Task: estimate the r2SCAN meta-GGA result for Er1 Pt1 Sb1 (No. 216).
Answer: mean energy of the longitudinal polar phonons 17 meV

Q: What does r2SCAN+rVV10 and r2SCAN give for CsYHgSe3 (Cmcm)?
A: The mean energy of the longitudinal polar phonons is 20 meV.

Task: estimate the r2SCAN+rVV10 and r2SCAN result for rock-salt calcium selenide (No. 225).
Answer: mean energy of the longitudinal polar phonons 33 meV

Q: What does r2SCAN meta-GGA give for Ca1 Cu2 O2 (No. 141)?
A: The mean energy of the longitudinal polar phonons is 34 meV.

Task: estimate the r2SCAN meta-GGA result for SrGeN2 (I-42d).
Answer: mean energy of the longitudinal polar phonons 58 meV

Task: estimate the r2SCAN meta-GGA result for Cs2KCo(CN)6 (P21/c).
Answer: mean energy of the longitudinal polar phonons 15 meV

Task: estimate the r2SCAN meta-GGA result for As4 Cd1 Ga4 S1 (No. 160).
Answer: mean energy of the longitudinal polar phonons 34 meV

Q: What does r2SCAN meta-GGA give for O4 Sb1 Sc1 (No. 65)?
A: The mean energy of the longitudinal polar phonons is 80 meV.

Q: What does r2SCAN meta-GGA give for zinc-blende beryllium telluride?
A: The mean energy of the longitudinal polar phonons is 62 meV.

Task: estimate the r2SCAN meta-GGA result for Zn3TeO6 (R3).
Answer: mean energy of the longitudinal polar phonons 59 meV

Task: estimate the r2SCAN meta-GGA result for Ag1 S8 Y5 (No. 82).
Answer: mean energy of the longitudinal polar phonons 34 meV

Q: What does r2SCAN meta-GGA give for α-ruthenium tetraphosphide (No. 14)?
A: The mean energy of the longitudinal polar phonons is 36 meV.